We ran PBEsol on monoclinic K4SeS5 (Cm, no. 8) and found that its K_0 is 19 GPa.